formula  symmetry  theory  remark  result
monoclinic CrSnF$_{7}$  No. 14  r²SCAN+U+rVV10  -  volume of the conventional unit cell (Z = 4) 477.7 Å³; volume per atom 13.27 Å³
trigonal CIPSe  No. 159  PBE  -  volume of the conventional unit cell (Z = 2) 555.0 Å³; volume per atom 27.75 Å³
BaAl2O4  Ama2  HSE06  -  volume of the conventional unit cell 416.1 Å³; number of atoms in the cell 28
HfZrSnTe6  P312  rVV10  -  volume of the conventional unit cell 293.5 Å³; number of atoms in the cell 9
cubic CrRu$_{2}$Be  No. 225  r²SCAN  -  volume of the conventional unit cell (16 atoms) 187.9 Å³
TaNbCo6Al4  I4/mmm  HSE06  -  volume of the conventional unit cell 287.1 Å³; number of formula units Z 2
orthorhombic Rh$_{5}$Cu$_{3}$  No. 65  PBEsol  -  volume of the conventional unit cell 205.8 Å³; number of formula units Z 2; volume per atom 12.86 Å³
cubic ScZr$_{6}$N$_{8}$  No. 225  r²SCAN  -  volume of the conventional unit cell (Z = 4) 748.2 Å³
tetragonal BaCdO$_{2}$  No. 115  r²SCAN+U  -  volume of the conventional unit cell (4 atoms) 72.00 Å³
orthorhombic Na$_{2}$TaNbO$_{6}$  No. 38  SevenNet-0+D3(BJ) (machine-learned potential)  -  volume of the conventional unit cell 334.7 Å³; number of formula units Z 2
clausthalite (lead selenide)  -  r²SCAN+rVV10  -  volume of the conventional unit cell 231.4 Å³; number of formula units Z 4
trigonal ruthenium(II) bromide  No. 164  rev-vdW-DF2  -  volume of the conventional unit cell (3 atoms) 68.58 Å³
monoclinic PtAuSb$_{4}$  No. 14  r²SCAN  -  volume of the conventional unit cell (Z = 2) 290.3 Å³
BaAl2Si2  I4/mmm  PBEsol  -  volume of the conventional unit cell (10 atoms) 213.0 Å³
hexagonal Th$_{7}$Rh$_{3}$  No. 186  revPBE  -  volume of the conventional unit cell (20 atoms) 557.4 Å³
cubic Sr$_{2}$GaSbO$_{6}$  No. 225  PBEsol  -  volume of the conventional unit cell (Z = 4) 489.9 Å³; volume per atom 12.25 Å³
orthorhombic TlAgBiF$_{6}$  No. 65  r²SCAN  -  volume of the conventional unit cell 560.2 Å³; number of atoms in the cell 36; volume per atom 15.56 Å³
C8H8CoN4O2S2  P21/c  r²SCAN+rVV10  -  volume of the conventional unit cell 544.5 Å³; number of formula units Z 2
CsCl-type LuZn  -  PBEsol  -  volume of the conventional unit cell (Z = 1) 40.51 Å³
rhombohedral Zn$_{3}$Al$_{2}$Se$_{6}$  No. 146  r²SCAN  -  volume of the conventional unit cell (hexagonal axes) 790.1 Å³; number of atoms in the cell 33; volume per atom 23.94 Å³
monoclinic Ga$_{5}$InN$_{6}$  No. 10  PET-MAD-S 1.6 (machine-learned potential)  -  volume of the conventional unit cell (Z = 1) 119.2 Å³; volume per atom 9.935 Å³
monoclinic Ba$_{3}$Zn$_{2}$Pb$_{4}$  No. 12  PBEsol  -  volume of the conventional unit cell (18 atoms) 598.4 Å³; volume per atom 33.24 Å³
orthorhombic VNi$_{3}$Si$_{8}$  No. 65  PET-OMat-S (machine-learned potential)  -  volume of the conventional unit cell (Z = 2) 331.4 Å³
tetragonal La$_{2}$CdO$_{2}$Se$_{2}$  No. 137  r²SCAN+rVV10  -  volume of the conventional unit cell 307.2 Å³; number of formula units Z 2
tetragonal La$_{6}$Zn$_{4}$AlSi  No. 139  SevenNet-l3i5 (machine-learned potential)  -  volume of the conventional unit cell 636.3 Å³; number of formula units Z 2
Y3Zn2In3  P-62m  HISS  doubtful: it relaxed to a cell whose proportions differ from the given one's by over 8%  volume of the conventional unit cell 193.4 Å³; number of formula units Z 1
monoclinic Mn$_{3}$Cl$_{8}$  No. 12  r²SCAN+rVV10  -  volume of the conventional unit cell 501.4 Å³; number of formula units Z 2
normal spinel Mg2SnO4  Fd-3m  HSE06  -  volume of the conventional unit cell (56 atoms) 628.5 Å³; volume per atom 11.22 Å³
tetragonal cadmium selenide  No. 136  Stillinger-Weber (force field)  -  volume of the conventional unit cell 241.0 Å³; number of atoms in the cell 8; volume per atom 30.13 Å³
trigonal CuSnF$_{6}$  No. 163  PBEsol  -  volume of the conventional unit cell 206.5 Å³; number of formula units Z 2
triclinic Na$_{2}$SnSe$_{3}$  No. 2  MACE-MPA-0 (machine-learned potential)  -  volume of the conventional unit cell 347.6 Å³; number of formula units Z 2; volume per atom 28.96 Å³
monoclinic Hg$_{2}$Se  No. 15  optB86b-vdW  -  volume of the conventional unit cell 325.1 Å³; number of atoms in the cell 12; volume per atom 27.09 Å³